First-principles data

Compound; Space group; Theory; Remark; Result
BiMg₂Cs₂P; P4mm; r²SCAN+rVV10; -; "unit-cell volume (Z = 1) 195.8 Å³; volume per atom 32.63 Å³"
PaBiTe₄; P2/m; r²SCAN+rVV10; -; "volume of the unit cell 225.9 Å³; number of formula units Z 1"
Rh₂MnCuF₁₂; P1̄; PBE; not the ground state; "unit cell volume 201.2 Å³; number of atoms in the cell 16; volume per atom 12.58 Å³"
NbTaLi₂O₆; R3; SevenNet-0 (machine-learned potential); -; "unit-cell volume (hexagonal axes) 329.7 Å³; number of formula units Z 3; volume per atom 10.99 Å³"
SnCu₂BaTe₄; P3₁21; r²SCAN+rVV10; -; cell volume (Z = 3) 765.6 Å³
Rb₄GeP₄S₁₂; C2/c; LAK; -; unit cell volume (84 atoms) 2345 Å³
C₆H₁₈Cr₂N₁₂; R3̄; rVV10; -; volume of the conventional unit cell (hexagonal axes, 114 atoms) 1157 Å³
cubic ZnLiSb; -; PET-OMAD-S (machine-learned potential); -; volume of the conventional unit cell (12 atoms) 249.5 Å³